DFT results

Calculations on BaMgZnSb2 (P3m1, trigonal) with r²SCAN yield an E_form of -0.79 eV per atom.
Calculations on Ta4GaPb2 (I4/mmm, tetragonal) with r²SCAN yield an E_form of 0.10 eV per atom.